Calculated properties

r²SCAN predicts that Ga1 Ir1 Ru1 Ti1 (F-43m, cubic) has a mean on site force constant (Ti) of 203 N/m, a mean on site force constant (Ru) of 230 N/m, a mean on site force constant (Ir) of 239 N/m and a mean on site force constant (Ga) of 162 N/m.
r2SCAN+U predicts that Ca2 Ho1 O6 U1 (R3, rhombohedral) (remark: 4f levels left out) has an energy above hull of 2 meV/atom, a density of 6.59 g/cm³ and a net moment without 4f moments of 1 μB per formula unit.
r²SCAN gives Au2 Ge3 (P63/mmc, hexagonal) a unscreened plasma energy of free electrons of 5.95 eV, a lowest plasmon of 14.01 eV, a plasmonic quality −ε1/ε2 at 633 nm of 0.82, a sunlight absorbed by an opaque piece of 25 %, a daylight through a 10 nm film of 18 % and a width of hyperbolic range of 0.00 eV.
r2SCAN+D4 gives Cu1 Li1 O4 Sr2 (P4/mmm, tetragonal) an energy of formation of -2.19 eV/atom.
r²SCAN gives Al1 Cu2 Ni5 (I4/mmm, tetragonal) an elastic constant (C11) of 263 GPa, an elastic constant (C12) of 154 GPa, an elastic constant (C13) of 171 GPa, an elastic constant (C33) of 239 GPa, an elastic constant (C44) of 132 GPa and an elastic constant (C66) of 116 GPa.
HSE06+D3 predicts that S4 Sc1 Ta1 (P2/m, monoclinic) ((100) biaxial strain, ε = +2.4%) has a calculated band gap of 0.95 eV.
r2SCAN+D3(BJ) predicts that HfTiSe3Te (P3m1) has a density of states within about 0.2 eV of the Fermi level of 0.282 states/eV per atom, a shear modulus (Hill average) of 23.41 GPa, a Young's modulus (Hill average) of 56.84 GPa, an elastic constant C11 of 103.2 GPa, an elastic constant C12 of 21.12 GPa and an elastic constant C13 of 10.31 GPa.
HSE06 + spin-orbit coupling gives Al1 P3 Si1 (Pnma, orthorhombic) a undoped conductivity over relaxation time (600 K) of 0.0014 ×10¹⁸ per Ω m s and a undoped conductivity over relaxation time (900 K) of 0.042 ×10¹⁸ per Ω m s.